Computed values

According to PBEsol, AgTi4SnC2 (P-6m2, no. 187) (lattice parameters set to MgTi4SnC2 values) has a phonon contribution to the basal-plane electrical resistivity at 300 K of 27.93 μΩ-cm, a phonon resistivity ρph parallel to c at T = 300 K of 144.0 μΩ-cm, an electron-phonon mass enhancement parameter λ of 0.366 and an electron mean free path (EMFP) at 300 K of 5.452 nm.

At the r²SCAN+U+rVV10 shifted to the HSE06 gap level, CoBr2·2H2O (C2/m, no. 12) shows a long-wavelength refractive index of 1.77, an electronic dielectric constant of 3.13, a refractive index at a wavelength of 589 nm of 1.80, a double refraction at long wavelengths of 0.101, a birefringence at 589 nm of 0.109 and a reciprocal dispersive power of 34.

According to PBEsol, PtPd2Cu (Cmmm, no. 65) has a lowest zone-center optical phonon frequency (negative if imaginary) of 87.02 cm-1, an electron-phonon mass enhancement parameter λ of 0.240 and an electron mean free path (EMFP) at 300 K of 11.20 nm.

At the r2SCAN level, Cs2NaCo(CN)6 (P21/c, no. 14) shows an rms displacement of Cs along the a axis at 298 K of 0.202 Å, an rms displacement u_rms of Cs along [010] at T = 298 K of 0.198 Å, a u_rms,∥c(Cs, 298 K) of 0.194 Å, an rms displacement of Na along the a axis at 298 K of 0.146 Å, an rms displacement u_rms of Na along [010] at T = 298 K of 0.143 Å and a u_rms,∥c(Na, 298 K) of 0.138 Å.

At the r²SCAN+rVV10 with HSE06 band edges level, Ba on the K site (Ba_K) in K3Al2As3 (P21/m, no. 11) (Wyckoff 2e, x = 0.95, y = 0.25, z = 0.58) (remark: further charges may be stable) shows a (+1/0) charge transition level above the VBM of 1.97 eV and a (+1/0) charge transition level below the CBM of 0.12 eV.

According to r²SCAN+rVV10, melt-quenched amorphous zinc magnesium aluminum gallium oxide (Mg/(Zn+Mg+Al+Ga) = 0.26, Al/(Zn+Mg+Al+Ga) = 0.18, Ga/(Zn+Mg+Al+Ga) = 0.07) (remark: a learned potential made the glass) has a volumetric mass density of 4.43 g/cc.

According to r2SCAN, Ce2P3N7 (C2/c, no. 15) has an effective density of states in the valence band at 300 K of 5.1e+20 cm⁻³, a spacing between the uppermost valence band and the next one of like spin of 0.00 eV and an energy offset to the valence-band maximum of the other spin channel of 2.14 eV.

According to r2SCAN, CdCrSnS4 (Imma, no. 74) has a principal EFG component Vzz at the Cd site of 3.94 ×10²¹ V/m², an asymmetry parameter of the electric field gradient at Cd of 0.04, a principal EFG component Vzz at the Cr site of -1.98 ×10²¹ V/m², an asymmetry parameter of the electric field gradient at Cr of 0.57, a magnitude of e²qQ/h at the Cr site of 7.17 MHz and a highest Cr NQR frequency of 3.77 MHz.

According to revPBE+D3, wolframite-type MnWO4 (remark: D3 may have made this false) has a formation energy per atom of -1.9 eV atom⁻¹. As measured, it has a formation enthalpy of -1305 kJ/mol (monoclinic, 298 K).

According to HSE06, In2AlP2Sb (P3m1, no. 156) (remark: doubtful) has a computed smallest valence-to-conduction band gap at the same k-point of 0.206 eV.

According to r²SCAN+rVV10, Tl2AsF5 (Cmcm, no. 63) has a computed min. direct gap (incl. SOC) of 3.72 eV.

According to r2SCAN, ScAg2Sn (Pmmn, no. 59) has a scandium 3d occupation number per atom of 1.9, a mean energy of the filled scandium 3d states measured from the Fermi level of -1.85 eV, a silver 4d occupation number per atom of 9.8, a mean energy of the filled silver 4d states measured from the Fermi level of -5.21 eV, a tin 5s occupation number per atom of 1.5 and a mean energy of the filled tin 5s states measured from the Fermi level of -7.92 eV.

At the r2SCAN level, Sr4PtIn (C2/c, no. 15) shows an average Bader volume per Sr atom of 26.3 Å3, an average Bader volume per Pt atom of 42.3 Å3 and an average Bader volume per In atom of 75.9 Å3.

At the r2SCAN level, Zr5Sb4 (P63/mcm, no. 193) shows a phonon free energy at 50 K of 25 meV/atom, a phonon free energy at 100 K of 21 meV/atom, a phonon free energy at 200 K of -1 meV/atom, a phonon free energy at 298 K of -34 meV/atom, a phonon free energy at 600 K of -180 meV/atom and a phonon free energy at 1000 K of -433 meV/atom.

According to r2SCAN, Y3NbO7 (Cmcm) (remark: without LO-TO splitting) has a maximum zone-center phonon frequency (no LO-TO splitting) of 905 cm-1.

At the r2SCAN level, Co2Rh3Pt4 (C2/m, no. 12) shows a bulk elastic modulus of 236 GPa.